- In$_{6}$Al$_{2}$N$_{7}$P (Cm): DFT (PBE) unit cell volume (Z = 2) 502.9 Å³
- NiPt (Pm$\bar{3}$m): AM05 unit cell volume (2 atoms) 25.37 Å³
- LaCu$_{2}$Pt$_{3}$ (Cmmm): r2SCAN+SOC volume of the unit cell (12 atoms) 207.9 Å³
- YHfNi$_{4}$Ga$_{2}$ (P$\bar{6}$m2): hybrid DFT (HSE06) cell volume 121.4 Å³, number of atoms in the cell 8, volume per atom 15.18 Å³